First-principles data

r²SCAN gives pyrochlore Ru₂In₂O₇ a bulk modulus K of 211 GPa.
HSE gives Pt2Al (I4/mmm) a bulk modulus K of 216 GPa.
r²SCAN gives TiHf (#63) a bulk modulus K of 109 GPa.
r²SCAN gives Al₃Zn₅Cu₂Ni₈Ta₂ (#160) a bulk modulus K of 172 GPa.
r²SCAN predicts that SnTi₅ (#65) has a bulk modulus K of 112 GPa.
RPBE predicts that zinc aluminate spinel (#227) has a bulk modulus K of 176 GPa. As measured, it has a bulk modulus of 208.5 GPa (gahnite, adiabatic, Brillouin scattering).
r²SCAN gives Ca3Mg7Al2 (R-3m) a bulk modulus K of 36 GPa.
r²SCAN predicts that AlNi₆W (#123) has a bulk modulus K of 228 GPa.
EAM (force field) predicts that TaW2Ti4Cu2 (C2/m) (remark: doubtful: it relaxed to a cell whose proportions differ from the given one's by over 8%) has a bulk modulus K of 144 GPa.
r²SCAN predicts that Hf6Al6N (Fd-3m) has a bulk modulus K of 137 GPa.
HSE06+D3 gives rock-salt lanthanum monosulphide a bulk modulus K of 97 GPa. When it is measured, the bulk modulus is 83 GPa (fcc).
rev-vdW-DF2 gives antifluorite diberyllium carbide a bulk modulus K of 204 GPa.